DFT results

Formula, Symmetry, System, Method, HSE06 Boltzmann-transport mean phonon thermal conductivity at room temperature with mass substitution on one element [W m-1 K-1], "Lattice thermal conductivity along the most conductive direction at room temperature from the Boltzmann transport equation (HSE06, atomic mass of one element changed) [W m-1 K-1]", "Phonon thermal conductivity κph in the lowest-κ direction at room temperature, from the Boltzmann equation with the HSE06 hybrid functional and a modified mass for one element [W m-1 K-1]", HSE06 BTE anisotropy factor of κ_lat (max/min over directions) at room temperature with the mass of one atomic species changed, HSE06-BTE mean phonon thermal conductivity κph at room temperature with no isotope disorder and the mass of one element substituted [W m-1 K-1], "Mean relative phonon linewidth at room temperature (BTE, HSE06, one element's mass changed) [%]"
Cd4OS3, P-43m, "temperature: 300, mass of: Cd, mass: 65.4", "Boltzmann equation in the hybrid HSE06, with Cd's mass set to 65.4", 9.44, 9.44, 9.44, 1.00, 9.61, 2.25